Simulation summary

Calculations on potassium chromium titanium sulfide (K2Cr2TiS6) in C2/m with r2SCAN yield an avg. Bader vol. (K) of 21.0 Å³, an avg. Bader vol. (Cr) of 9.7 Å³, an avg. Bader vol. (Ti) of 8.8 Å³ and an avg. Bader vol. (S) of 27.4 Å³.

Calculations on the point defect C_O in tetragonal FLaO with HSE06 yield a (2+/4+) transition level above the valence band of 2.80 eV, a (2+/4+) transition level below the conduction band of 3.56 eV, a (+/2+) double donor level above the valence band of 2.99 eV, a (+/2+) double donor level below the conduction band of 3.37 eV, a (2-/-) double acceptor level above the valence band of 3.88 eV and a (2-/-) double acceptor level below the conduction band of 2.49 eV.

Calculations on SrMgH4 in Cmc21 with r2SCAN yield an average on-site IFC (Sr) of 89 N/m, an average on-site IFC (Mg) of 126 N/m and an average on-site IFC (H) of 54 N/m.

Calculations on yttrium chromium bromide (YCrBr6) in C2 with r²SCAN+U+rVV10 yield a depth of the opposite-spin VBM below the overall VBM of 0.08 eV and an energy separation between the spin-up and spin-down conduction band minima of 1.41 eV.

With r2SCAN, we obtain for lanthanum silver iridium oxide (LaAg2IrO6) in P2_1/c an Ir-site μ_spin magnitude (incl. SOC) of 0.52 Bohr magnetons.

With r²SCAN with spin–orbit coupling, we obtain for free carriers (electrons) in P2Pd3S8 in P-3m1 a peak thermoelectric power factor per relaxation time at 300 K of 12 ×10¹⁰ W/(m K² s), a peak thermoelectric power factor per relaxation time at 600 K of 23 ×10¹⁰ W/(m K² s) and a peak thermoelectric power factor per relaxation time at 900 K of 36 ×10¹⁰ W/(m K² s).

With r2SCAN, we obtain for a random alloy of ZrV0.25Mn0.75P in Pnma a heat of mixing of 17.5 meV/atom, a ΔH_mix/[x(1 − x)] of 0.280 eV per shared site, a net spin magnetization of 0.58 μB/atom, a ρ of 6.46 g/cm³ and an excess volume relative to Vegard's law of 1.1 %.

With r²SCAN with HSE06 band edges, we obtain for the point defect O_N in orthorhombic MgN2Si in Pna2_1 (Wyck. 4a, frac. coords. 0.05 0.6 0.36) a number of unpaired electrons (q = +1) of 0.00, a number of unpaired electrons (q = 0) of 1 and a number of unpaired electrons (q = -1) of 0.00.

With r2SCAN, we obtain for Ba8Pd5Ag intermetallic in I-4 a resistivity–mean free path product along the worst axis of 38.2 ×10⁻¹⁶ Ω m².

Calculations on CaMgGa2Al2 intermetallic in P-3m1 with r2SCAN yield a reflectance at 450 nm of 69 %, a reflectance at 550 nm of 62 %, a reflectance at 633 nm of 63 % and a reflectance at 650 nm of 63 %.

With HSE06, we obtain for the point defect Si_Al in T2-Al2C2Mg a (0/+) donor level above the valence band of 2.48 eV and a (0/+) donor level below the conduction band of 0.01 eV.

With a dielectric-dependent hybrid with spin–orbit coupling, we obtain for Sr0.5Pb0.5Zr0.25Ge0.75O3/PbTiO3 on Sr0.5Pb0.5Zr0.25Ge0.75O3(001) a valence-band offset (first layer minus the second layer) of -0.401 eV, a computed energy gap of the first layer of 3.725 eV and a computed energy gap of the second layer of 2.387 eV.

With r2SCAN, we obtain for the (100) face of rubidium gadolinium copper sulfide (RbGd2CuS4) in Cmcm (RbGd2CuS4-terminated, with RbGd2CuS4 beneath) a lowest empty surface level below the bottom of the conduction band of 0.10 eV and a mean of the two principal surface stresses (tension positive) of 0.3 N/m.

Calculations on R-3c Ti2O3(0001) on R-3m KNdTe2(10-14) with r²SCAN+rVV10 yield a shortest nearest-neighbour distance across the interface of 2.39 Å and an interface dipole (ID) of 0.09 eV.

With HSE06, we obtain for As4Ga5Sb(100) surface in I-4m2 (d_slab = 8.1 Å) a mean nearest-neighbour distance of 2.464 Å, a slab thickness between the outermost nuclei of 7.032 Å and a minimum interatomic distance of 2.425 Å.

Calculations on bismuth gallium oxide (BiGaO3) in R3c with r2SCAN yield a bulk elastic modulus of 117 GPa.

With r²SCAN+rVV10 with HSE06 band edges, we obtain for cubic zirconium nitride (100)/cubic sodium fluoride (100) (remark: this method failed a lab check: a barrier's change between two metals on one substrate) an n-type Schottky barrier height of 0.543 eV and a p-type Schottky barrier height of 8.29 eV.

With r²SCAN+rVV10, we obtain for Ca7Cl12Se in R-3 an avg. Bader vol. (Ca) of 13.3 Å³, an avg. Bader vol. (Se) of 35.8 Å³ and an avg. Bader vol. (Cl) of 36.0 Å³.

With PET-OMat-S+D3(BJ) (machine-learned potential), we obtain for Hg3Zn3Se4Te2 in Cm (remark: without LO-TO splitting) an ω_max(Γ) of 208 cm^-1.

Calculations on NaCa2VF8 in Cmmm with r²SCAN+U yield a site-projected magnetic moment of V of 1.54 Bohr magnetons.

With strained cells' levels (r²SCAN, without spin-orbit coupling), we obtain for zinc platinum oxide (ZnPtO3) in R-3 an electron deformation potential of 4.7 eV.

Calculations on silver palladium fluoride (Ag2PdF5) in C2/c with r2SCAN yield a r.m.s. amplitude of vibration of fluorine parallel to the a axis at 298 K of 0.158 Å, an rms displacement of F along the b axis at 298 K of 0.143 Å and a √⟨u_c²⟩ of F at 298 K of 0.153 Å.

Calculations on La3Ag3Ga8 intermetallic in Immm with r2SCAN yield a σ_abs/V for a small spherical nanoparticle in water at λ = 400–700 nm of 11 μm²/μm³ and a σ_abs/V for a small spherical nanoparticle in water at λ = 700–1350 nm of 3.6 μm²/μm³.

With HSEsol, we obtain for YAgSi in P63mc (on the lattice of YAgGe) a DOS within ~0.2 eV of E_F of 0.101 states/eV per atom.

Calculations on Gd2BiO2 in I4/mmm (-0.5% uniaxial strain along [001]) with PBEsol yield a DOS within ~0.2 eV of E_F of 0.139 states/eV per atom, a spin polarization around the Fermi energy of -10.12 %, a maximum spin magnetic moment on a single atom of 6.830 Bohr magnetons, a strain energy of 0.148 meV/atom and a tension-positive uniaxial stress of -0.470 GPa.

Calculations on an orthorhombic germanium monosulfide (001)/orthorhombic scandium(III) sulfide (001) stack with r²SCAN+rVV10 with HSE06 band edges yield a valence-band offset (film minus the substrate) of 0.84 eV and a conduction-band offset (film minus the substrate) of 0.60 eV.

Calculations on CaYGa2Al2 intermetallic in P-3m1 with r2SCAN yield a 3p orbital population per Al atom (occupied states) of 2.4 and an E_F-referenced center of mass of the occupied Al 3p partial DOS of -2.59 eV.

With r2SCAN, we obtain for SrLa2YRu intermetallic in P4/mmm a resistivity–mean free path product along the worst axis of 27.1 ×10⁻¹⁶ Ω m².

With PBEsol, we obtain for AgPS in Pnma (P = 1.5 GPa) a DOS within ~0.4 eV of E_F of 0.069 states/eV per atom.

Calculations on Ti4Ni2O in Fd-3m with r²SCAN+D3 yield a bulk elastic modulus of 190 GPa.

With PBEsol, we obtain for CaBe2Ge2-type As2CeNi2(100) surface (d_slab = 4.2 Å) a work function of 4.16 eV.

With r2SCAN, we obtain for ScZr2NbO in P4/mmm an E_f of -1.19 eV per atom.